Simulation summary

Crystal, Symmetry, Theory, Resistivity times mean free path along worst axis [×10⁻¹⁶ Ω m²]
ScP, P63/mmc, r²SCAN, 74.7
W₅P₄, I4/m, r²SCAN, 38.9
LuPdAs, P-62m, r²SCAN, 152
LaYAu4, C2/m, r²SCAN, 17.5